BeMg3S2Te2 (space group R3m) by DFT-PBEsol -> K$_0$ 50 GPa
Sc3AgAl3Sn2 (space group P-62m) by DFT (r2SCAN) -> K$_0$ 85 GPa
C$_9$H$_7$Mo$_2$N$_7$O$_6$ (space group P$\bar{1}$, #2) by r2SCAN+rVV10 -> K$_0$ 20 GPa
CaTe$_2$ (space group I4/mcm, #140) by r2SCAN+rVV10 -> K$_0$ 41 GPa